We ran r2SCAN+U on Mo5O12 (No. 167) and found that its calculated lowest direct bandgap is 2.42 eV.
When CsK2TaPo4 (No. 121) is calculated with r2SCAN+rVV10, the E(VB) − E(VB−1) is 0.15 eV.